DFT results

Q: What does PBEsol+D3(BJ)-ATM give for tetragonal MgGa₂Se₄ (P4̄2m)?
A: The unit cell volume (Z = 1) is 167.4 Å³.

Q: What does rVV10 give for trigonal Rb₃Sb₂Br₉ (P3̄m1)?
A: The unit-cell volume is 508.1 Å³ and the number of formula units Z is 1.

Q: What does DFT (r2SCAN) give for NASICON-type RbSn₂(PO₄)₃?
A: The unit cell volume (hexagonal axes) is 1449 Å³ and the number of atoms in the cell is 108.

Task: estimate the Stillinger-Weber (force field) result for monoclinic Zn₄S₃Se (Cm).
Answer: unit cell volume (16 atoms) 332.0 Å³ and volume per atom 20.75 Å³

Task: estimate the PET-OMat-S (machine-learned potential) result for tetragonal SrMnSO₂ (P4/mmm) (remark: not the ground state).
Answer: cell volume (Z = 1) 77.73 Å³ and volume per atom 15.55 Å³

Q: What does r2SCAN+rVV10 give for monoclinic CsAgHfTe₂Se (P2₁/m)?
A: The volume of the conventional unit cell (12 atoms) is 374.5 Å³.

Q: What does DFT (r2SCAN) give for rhombohedral ZnAlSbTe (R3m)?
A: The volume of the conventional unit cell (hexagonal axes) is 348.6 Å³ and the number of atoms in the cell is 12.

Q: What does vdW-DF-cx give for tetragonal Zr₃Si (I4/mmm)?
A: The conventional cell volume is 157.7 Å³ and the number of formula units Z is 2.

Q: What does MACE-MPA-0 (machine-learned potential) give for Ba2CdOsO6 (Fm-3m)?
A: The volume of the conventional unit cell is 608.0 Å³, the number of formula units Z is 4 and the volume per atom is 15.20 Å³.

Task: estimate the optB86b-vdW result for trigonal Na₂SO₃ (P3̄).
Answer: unit cell volume (Z = 2) 157.9 Å³

Q: What does optPBE-vdW give for hexagonal W₂MoTe₆ (P6̄m2)?
A: The volume of the unit cell (9 atoms) is 249.7 Å³.

Task: estimate the DFT (r2SCAN) result for tetragonal Ba₂LaNb₅O₁₅ (P4/mbm).
Answer: conventional cell volume (Z = 2) 631.6 Å³

Q: What does DFT (r2SCAN) give for Sr3CaPd2Ni2As8 (Cm)?
A: The volume of the unit cell is 665.8 Å³, the number of formula units Z is 2 and the volume per atom is 20.81 Å³.

Task: estimate the DFT (r2SCAN) result for orthorhombic LiNdO₂ (Pnma).
Answer: volume of the conventional unit cell (16 atoms) 222.6 Å³ and volume per atom 13.91 Å³

Q: What does hybrid DFT (HSE06) give for tetragonal Mg₂GaPN₄ (I4̄)?
A: The unit-cell volume (Z = 2) is 175.0 Å³ and the volume per atom is 10.94 Å³.

Task: estimate the PET-OMAD-S (machine-learned potential) result for tetragonal CaZr₂Pt₂ (I4/mmm).
Answer: cell volume 226.2 Å³, number of formula units Z 2 and volume per atom 22.62 Å³